Within HSE06 hybrid DFT, CsKBiF6 [P3m1] is found to have a unit cell volume (Z = 1) of 177.0 Å³.

GaBr₂I [C2/m, #12] was studied in r2SCAN+D3(BJ), where its unit cell volume (16 atoms) equals 601.1 Å³.

Within r2SCAN meta-GGA, RbK₄CuO₂Se [P4/mmm, #123] is found to have a unit cell volume of 251.3 Å³ and a number of atoms in the cell of 9.

Within DFT (PBE), Zr₂SiGe [P2₁/m, #11] is found to have a unit cell volume of 146.5 Å³, a number of formula units Z of 2 and a volume per atom of 18.31 Å³.

YTi4N5 [I4/m] was studied in r2SCAN meta-GGA, where its unit cell volume (20 atoms) equals 209.6 Å³.

wurtzite InSb was studied in PET-OMAD-S+D3(BJ) (machine-learned potential), where its unit cell volume (4 atoms) equals 133.4 Å³.

Within r2SCAN meta-GGA, SrReF₆ [R3̄m, #166] is found to have a unit cell volume (hexagonal axes) of 324.6 Å³ and a number of formula units Z of 3.

Within r2SCAN meta-GGA, La₅YP₂As₄ [C2/m, #12] is found to have a unit cell volume of 679.1 Å³ and a number of formula units Z of 2.

Within DFT (PBE), Hf₃Ge₃N₈ [C2, #5] is found to have a unit cell volume of 359.1 Å³ and a number of formula units Z of 2.

Within DFT (PBEsol), TlTaF₆ [R3̄m, #166] is found to have a unit cell volume (hexagonal axes) of 408.3 Å³, a number of atoms in the cell of 24 and a volume per atom of 17.01 Å³.

Within PET-OMat-S (machine-learned potential), Ru₈CuAl₇ [I4/mmm, #139] is found to have a unit cell volume (Z = 2) of 431.0 Å³ and a volume per atom of 13.47 Å³.

SrPd₂Si₂ [I4/mmm, #139] was studied in DFT (PBEsol), where its unit cell volume (10 atoms) equals 180.7 Å³.

ScPt2Sn [Fm-3m] was studied in r2SCAN meta-GGA, where its unit cell volume equals 283.7 Å³, its number of formula units Z equals 4 and its volume per atom equals 17.73 Å³.

Within DFT (PBEsol), Cr₈Al [C2/m, #12] (remark: doubtful: it relaxed to a cell whose proportions differ from the given one's by over 8%) is found to have a unit cell volume of 206.7 Å³ and a number of atoms in the cell of 18.

Pd2AuSn6 [Immm] was studied in r2SCAN meta-GGA, where its unit cell volume equals 423.7 Å³ and its number of formula units Z equals 2.

Ni₂Pt₃ [Immm, #71] was studied in r2SCAN meta-GGA, where its unit cell volume (10 atoms) equals 136.4 Å³.